| Compound | Space group | System | Theory | Remark | Result | measured |
|---|---|---|---|---|---|---|
| Ir(110) contact to WSSe monolayer (S side down) | - | - | r2SCAN+rVV10 | - | work of separation without relaxation 2.000 J/m²; vertical distance between the monolayer and the surface 2.162 angstrom; WF of the contact 4.842 eV | - |
| Hf3TiN4 | R-3m | - | Eliashberg theory (on r2SCAN's linear response, with PBEsol's spin-orbit correction) | - | r2SCAN electronic specific heat coefficient γ, including any spin-orbit correction 11.29 mJ/(mol K²); anisotropic Eliashberg Tc with the r2SCAN functional (incl. SOC correction, if any) 12.3 K; electron-phonon mass enhancement parameter λ 0.86; superconducting Tc within the isotropic approximation to Eliashberg theory 11.9 K; relative spread of the superconducting gap over the Fermi surface (r2SCAN, with any SOC correction) 39 %; clean-limit London penetration depth (r2SCAN, with any spin-orbit correction) 39 nm | - |
| zinc-blende gallium nitride | - | temperature: 300 | Boltzmann equation in the hybrid HSE06 | - | κl,avg (HSE06, T = 300 K) 226.4 W/mK; smallest eigenvalue of κ_lat (HSE06, phonon BTE, T = 300 K) 226.37 W/mK; lattice thermal conductivity anisotropy ratio κ_max/κ_min at room temperature (BTE, HSE06) 1.00; mean ratio of phonon linewidth to phonon frequency at room temperature from the Boltzmann equation with HSE06 force constants 0.16 %; relative coherence contribution to the lattice thermal conductivity at room temperature (BTE, HSE06) 0.59 % | GaN (wurtzite, P63mc): thermal conductivity = 2.3 W/(cm K) |
| Rh2CuGe (111) surface | Fm-3m | outermost layer half a plane of Ge, subsurface Rh | r2SCAN meta-GGA | - | surface energy σ 2.10 J/m² | - |
| magnesium hafnate (MgHfO3) | R-3 | - | GGA-PBEsol | doubtful | electron band mass 2.00 m_e | - |
| CoPd2Al8 | C2/m | - | r2SCAN meta-GGA | - | width of the hyperbolic region 0.00 eV; absorptive part ε2 of the interband dielectric function averaged from 800 to 2500 nm 35 | - |
| Hf4PdGa | I422 | - | PET-MAD-S 1.6 (machine-learned potential) | - | lowest optical-branch frequency at the BZ center (negative for an imaginary mode) 84.26 1/cm | - |
| MgZn4SSe4 | I-4m2 | - | r2SCAN meta-GGA | - | lowest optical-branch frequency at the BZ center (negative for an imaginary mode) 50.04 1/cm | - |
| Zr3NiPd3As4 | Pm | - | r2SCAN meta-GGA | - | shear modulus of elasticity 59.2 GPa; Young modulus 155 GPa; negative ratio of transverse to axial strain 0.31; ρ 8.12 g cm⁻³; incompressibility K 135 GPa; universal anisotropy index (5G_V/GR + KV/KR − 6) 0.17 | - |
| BaSrCa2Sb2O | I4mm | - | HSE06 hybrid DFT | - | lattice parameter along the a axis 4.837 angstrom; c 17.48 angstrom; ρ 4.585 g cm⁻³; mean NN distance 2.808 angstrom | - |
| Sr3AgSi2 | Pnma | - | r2SCAN meta-GGA | - | Ag-site Vzz 18.8 ×10²¹ V/m²; Ag quadrupolar asymmetry parameter ηQ 0.00 | - |
| Rb12K12AgO6Cl11 | C2 | - | r2SCAN+rVV10 | - | ρ 2.71 g cm⁻³; decomposition energy (negative if stable) 33 meV atom⁻¹; E_coh 3.01 eV/atom | - |
| Ca3Zn3Ga | C2/m | - | r2SCAN meta-GGA | - | CIELAB lightness 82; CIELAB a* 2; CIELAB b* 7; colour coordinate C* (CIELAB) 8 | - |
| Cs6CdCl8 | Fm-3m | - | r2SCAN with spin–orbit coupling | - | spin splitting ΔEVB 0.00 meV; valence-band spin-splitting coefficient α 0.00 eV Å; spin-orbit-induced spin splitting in the conduction band 0.00 meV; k-linear conduction-band spin-splitting coefficient 0.00 eV Å | - |
| Ca2(O2)Cl3 | C2/m | - | r2SCAN meta-GGA | - | distance between nearest oxygen atoms 1.34 angstrom; minimum Ca–O interatomic distance 2.33 angstrom; minimum Ca–Cl interatomic distance 2.73 angstrom | - |
| La2O2ICl | P4mm | - | r2SCAN meta-GGA | - | E_f -3.27 eV/atom | - |
| CoNi2Si6 (031) surface | Immm | spin-restricted | r2SCAN meta-GGA | - | surface energy σ 1.39 J/m² | - |
| Tl2BaZn2Si2Te8 | P222 | temperature: 300 | Boltzmann equation in PET-MAD, on a structure that the potential relaxed and DFT didn't | - | average phonon linewidth as a percentage of frequency at room temperature from a BTE calculation with a machine learning potential (MLP) 10.13 % | - |
| Ba2PdBi5 | I4mm | - | r2SCAN+rVV10 | - | resistivity–mean free path product along the worst axis 35.2 ×10⁻¹⁶ Ω m² | - |
| Co2Ge | Pnma | neutral Ge vacancy, Ge-rich | r2SCAN meta-GGA | ends as Co on Ge's site beside a vacancy of Co | unrelaxed formation energy E_f 2.32 eV; total magnetic moment change ΔM 4.7 Bohr magnetons | - |
| Sc4IrCu2Ga | R-3m | - | r2SCAN meta-GGA | - | C11 181 GPa; C12 81.9 GPa; C13 63.1 GPa; C33 203 GPa; C44 48.1 GPa; C14 -14.7 GPa | - |
| C14H14CoN2O4 | P-1 | - | r2SCAN+rVV10 | - | electron band mass 2.70 m_e | - |
| Cs2RbTlO3 | C2/m | - | r2SCAN+rVV10 | - | E_hull 14 meV atom⁻¹; E_coh 3.16 eV/atom; ρ 5.92 g cm⁻³; formation energy E_f calculated with spin–orbit coupling (SOC) -1.258 eV/atom | - |
| Sc3NiC4 | Immm | - | r2SCAN meta-GGA | - | Ni-site Vzz -4.47 ×10²¹ V/m²; Ni quadrupolar asymmetry parameter ηQ 0.43; size of the Ni NMR quadrupolar coupling CQ 17.5 MHz; highest pure quadrupole resonance frequency of nickel 9.02 MHz; C-site Vzz -1.25 ×10²¹ V/m²; C quadrupolar asymmetry parameter ηQ 0.38 | - |